First-principles data

Formula & Space group & System & Functional & Result \\
\hline
spinel cadmium indate & - & negative charge carriers (e⁻) & HSE06 + SOC & Seebeck coefficient (1e+18 cm⁻³ doping, 600 K) -393 uV/K; Seebeck coefficient (1e+19 cm⁻³ doping, 600 K) -204 uV/K; Seebeck coefficient (1e+20 cm⁻³ doping, 600 K) -66 uV/K \\
BiOCl(001)/DyCl3(001) interface & - & - & r2SCAN+rVV10 & work of separation per unit area 0.153 J m-2; d_min (film–substrate) 3.38 angstrom; interface dipole 0.126 eV \\
CoScAsH & P4/nmm, No. 129 & - & HSE06 & theoretical energy gap 0.00 eV \\
LaSeO3F & P-1, No. 2 & - & r2SCAN & static k value 8.7 \\